Calculated properties

At the r2SCAN+rVV10 level, Cd4ZnSe5 (space group R3m) shows a unit cell volume (hexagonal axes) of 814.8 Å³, a number of atoms in the cell of 30 and a volume per atom of 27.16 Å³.

At the r2SCAN meta-GGA level, Ti3N4 (space group P-3m1) shows a cell volume of 66.64 Å³ and a number of atoms in the cell of 7.

At the DFT (PBEsol) level, PbHfS3 (space group R-3) shows a volume of the conventional unit cell (hexagonal axes, Z = 6) of 734.4 Å³ and a volume per atom of 24.48 Å³.

At the DFT (PBEsol) level, GdSc<sub>2</sub>ZnN (space group P4/mmm) shows a cell volume (Z = 1) of 91.17 Å³.

According to DFT (PBE), Cu2MgSiO4 (space group P-3m1) has a volume of the unit cell of 87.92 Å³ and a number of formula units Z of 1.

According to PET-OMat-S (machine-learned potential), Hf<sub>2</sub>PdSb<sub>3</sub> (space group P-4m2) has a unit cell volume (Z = 1) of 134.0 Å³ and a volume per atom of 22.33 Å³.

According to DFT (PBEsol), Au<sub>3</sub>InSnBi (space group R3) has a unit cell volume (hexagonal axes, 18 atoms) of 408.9 Å³.

At the MACE-MPA-0 (machine-learned potential) level, KLaTi<sub>2</sub>O<sub>6</sub> (space group Amm2) shows a unit cell volume of 245.5 Å³ and a number of atoms in the cell of 20.

According to DFT (PBE), NaBiZrTiO6 (space group Cm) has a unit cell volume of 331.8 Å³ and a number of formula units Z of 2.

At the r2SCAN meta-GGA level, LuMg<sub>3</sub> (space group I-43m) shows a volume of the unit cell of 781.4 Å³ and a number of atoms in the cell of 32.

According to DFT (PBEsol), CsY<sub>5</sub>S<sub>8</sub> (space group C2/m) has a unit cell volume of 738.5 Å³ and a number of atoms in the cell of 28.

At the r2SCAN meta-GGA level, Rb<sub>2</sub>I<sub>3</sub>BrF<sub>2</sub> (space group I4mm) shows a conventional cell volume (16 atoms) of 552.0 Å³ and a volume per atom of 34.50 Å³.